Computed values

compound	symmetry	experiment	functional	result
tetragonal Ag₂CdSiS₄	I4̄	-	DFT-r2SCAN	shear modulus μ 16 GPa; Young's modulus of elasticity 43 GPa
triclinic Ba₃Ni₆V₂O₈(AsO₄)₄	P1	-	r2SCAN+U+rVV10	shear modulus μ 49 GPa; Young's modulus of elasticity 121 GPa
BaNi2Si2	Cmcm	-	DFT-r2SCAN	shear modulus μ 40.1 GPa; Young's modulus of elasticity 101 GPa; Poisson's coefficient ν 0.26; volumetric mass density 5.23 g/cm³; bulk modulus (K) 65.8 GPa; elastic anisotropy index Aᵁ 2.5
monoclinic La₃Mg₇Sn₄	C2/m	-	DFT-r2SCAN	shear modulus μ 34.3 GPa; Young's modulus of elasticity 84.1 GPa; Poisson's coefficient ν 0.23; volumetric mass density 4.80 g/cm³; bulk modulus (K) 50.4 GPa; elastic anisotropy index Aᵁ 0.50
orthorhombic SrY₂Se₄	Pnma	density = 5 g/cm³ (CaFe2O4 type, X-ray density)	r2SCAN+rVV10	shear modulus μ 29.1 GPa; Young's modulus of elasticity 74.4 GPa; Poisson's coefficient ν 0.28; volumetric mass density 5.01 g/cm³; bulk modulus (K) 55.7 GPa; elastic anisotropy index Aᵁ 0.22
orthorhombic Y₂HfIr₂In₃	Amm2	-	DFT-r2SCAN	shear modulus μ 41.6 GPa; Young's modulus of elasticity 110 GPa; Poisson's coefficient ν 0.32; volumetric mass density 10.3 g/cm³; bulk modulus (K) 99.7 GPa; elastic anisotropy index Aᵁ 0.89
trigonal LiSrCu₂Sb₂	P3̄m1	-	DFT-r2SCAN	shear modulus μ 27 GPa; Young's modulus of elasticity 69 GPa
MgCdSe2	Pc	-	r2SCAN+rVV10	shear modulus μ 16.1 GPa; Young's modulus of elasticity 43.4 GPa; Poisson's coefficient ν 0.34; volumetric mass density 4.71 g/cm³; bulk modulus (K) 44.5 GPa; elastic anisotropy index Aᵁ 0.67
triclinic Sr₅Ru₂N₇	P1̄	-	DFT-r2SCAN	shear modulus μ 37.2 GPa; Young's modulus of elasticity 96.0 GPa; Poisson's coefficient ν 0.29; volumetric mass density 5.06 g/cm³; bulk modulus (K) 74.1 GPa; elastic anisotropy index Aᵁ 0.32
orthorhombic CaTcO₃	Pnma	-	DFT-PBEsol	shear modulus μ 84 GPa; Young's modulus of elasticity 220 GPa
tetragonal SrPt₂Zn₂	I4/mmm	-	DFT-r2SCAN	shear modulus μ 38.4 GPa; Young's modulus of elasticity 102 GPa; Poisson's coefficient ν 0.33; volumetric mass density 10.4 g/cm³; bulk modulus (K) 97.0 GPa; elastic anisotropy index Aᵁ 0.15
tetragonal Ta₃Mn₂Ru	P4/mmm	-	DFT-r2SCAN	shear modulus μ 122 GPa; Young's modulus of elasticity 318 GPa; Poisson's coefficient ν 0.30; volumetric mass density 14.3 g/cm³; bulk modulus (K) 263 GPa; elastic anisotropy index Aᵁ 0.26